| Compound | Symmetry | Functional | Result |
|---|---|---|---|
| Zn2IrLa2 | C2/m | r²SCAN | imaginary part of the interband dielectric function at 0.5 eV 83; imaginary part of the interband dielectric function at 0.75 eV 42; imaginary part of the interband dielectric function at 1 eV 33; imaginary part of the interband dielectric function at 1.25 eV 27; imaginary part of the interband dielectric function at 1.5 eV 23; imaginary part of the interband dielectric function at 2 eV 16 |
| Ti8C4Bi | C2/m | r²SCAN | imaginary part of the interband dielectric function at 3 eV 15; imaginary part of the interband dielectric function at 5 eV 10 |
| Ga3Rh4MgLa2 | P-4m2 | r²SCAN | imaginary part of the interband dielectric function at 0.5 eV 57; imaginary part of the interband dielectric function at 0.75 eV 51; imaginary part of the interband dielectric function at 1 eV 35; imaginary part of the interband dielectric function at 1.25 eV 29; imaginary part of the interband dielectric function at 1.5 eV 25; imaginary part of the interband dielectric function at 2 eV 21 |
| LaNiPdZn | R3m | r²SCAN | imaginary part of the interband dielectric function at 0.5 eV 66; imaginary part of the interband dielectric function at 0.75 eV 53; imaginary part of the interband dielectric function at 1 eV 30; imaginary part of the interband dielectric function at 1.25 eV 21; imaginary part of the interband dielectric function at 1.5 eV 21; imaginary part of the interband dielectric function at 2 eV 20 |
| Cu4GaP10 | R3m | r²SCAN | imaginary part of the interband dielectric function at 0.5 eV 15; imaginary part of the interband dielectric function at 0.75 eV 5.6; imaginary part of the interband dielectric function at 1 eV 3.0; imaginary part of the interband dielectric function at 1.25 eV 2.0; imaginary part of the interband dielectric function at 1.5 eV 2.1; imaginary part of the interband dielectric function at 2 eV 7.1 |
| InNbRh2 | Fm-3m | r²SCAN | imaginary part of the interband dielectric function at 0.5 eV 52; imaginary part of the interband dielectric function at 0.75 eV 43; imaginary part of the interband dielectric function at 1 eV 27; imaginary part of the interband dielectric function at 1.25 eV 20; imaginary part of the interband dielectric function at 1.5 eV 14; imaginary part of the interband dielectric function at 2 eV 20 |
| Bi2IrMg8 | C2/m | r²SCAN | imaginary part of the interband dielectric function at 3 eV 16; imaginary part of the interband dielectric function at 5 eV 4.0 |
| ZnPt3 | I4/mmm | r²SCAN | imaginary part of the interband dielectric function at 0.5 eV 65; imaginary part of the interband dielectric function at 0.75 eV 62; imaginary part of the interband dielectric function at 1 eV 74; imaginary part of the interband dielectric function at 1.25 eV 61; imaginary part of the interband dielectric function at 1.5 eV 46; imaginary part of the interband dielectric function at 2 eV 36 |
| Ga3Rh2Li3 | R3m | r²SCAN | imaginary part of the interband dielectric function at 3 eV 7.6; imaginary part of the interband dielectric function at 5 eV 3.9 |
| Cu8As | I4/mmm | r²SCAN | imaginary part of the interband dielectric function at 0.5 eV 74; imaginary part of the interband dielectric function at 0.75 eV 85; imaginary part of the interband dielectric function at 1 eV 54; imaginary part of the interband dielectric function at 1.25 eV 30; imaginary part of the interband dielectric function at 1.5 eV 18; imaginary part of the interband dielectric function at 2 eV 11 |
| BiSn2Pt3 | Cmcm | r²SCAN | imaginary part of the interband dielectric function at 3 eV 9.6; imaginary part of the interband dielectric function at 5 eV 8.9 |
| NiPS | P213 | r²SCAN | imaginary part of the interband dielectric function at 3 eV 19; imaginary part of the interband dielectric function at 5 eV 5.5 |
| Zr4WZn3 | P4/mmm | r²SCAN | imaginary part of the interband dielectric function at 3 eV 18; imaginary part of the interband dielectric function at 5 eV 10 |
| AsTe | I4/mmm | r2SCAN+rVV10 | imaginary part of the interband dielectric function at 0.5 eV 97; imaginary part of the interband dielectric function at 0.75 eV 104; imaginary part of the interband dielectric function at 1 eV 47; imaginary part of the interband dielectric function at 1.25 eV 44; imaginary part of the interband dielectric function at 1.5 eV 30; imaginary part of the interband dielectric function at 2 eV 12 |
| GaCd2Pd | P6_3/mmc | r²SCAN | imaginary part of the interband dielectric function at 0.5 eV 13; imaginary part of the interband dielectric function at 0.75 eV 6.4; imaginary part of the interband dielectric function at 1 eV 9.1; imaginary part of the interband dielectric function at 1.25 eV 22; imaginary part of the interband dielectric function at 1.5 eV 23; imaginary part of the interband dielectric function at 2 eV 29 |
| RhMg5Y | Cmcm | r²SCAN | imaginary part of the interband dielectric function at 0.5 eV 116; imaginary part of the interband dielectric function at 0.75 eV 77; imaginary part of the interband dielectric function at 1 eV 49; imaginary part of the interband dielectric function at 1.25 eV 35; imaginary part of the interband dielectric function at 1.5 eV 23; imaginary part of the interband dielectric function at 2 eV 15 |